When CsCl-type ruthenium aluminide (-3% biaxial strain in the (001) plane) is calculated with DFT (r2SCAN), the resistivity–mean free path product in the basal plane is 5.339 10⁻¹⁶ Ω m², the ρ_0λ along c is 5.717 10⁻¹⁶ Ω m², the elastic strain energy is 29.13 meV/atom and the mean in-plane stress (negative in compression) is -12.05 GPa.
When γ-MoC (P-6m2) is calculated with DFT-PBEsol, the resistivity–mean free path product in the basal plane is 15.16 10⁻¹⁶ Ω m² and the ρ_0λ along c is 18.39 10⁻¹⁶ Ω m².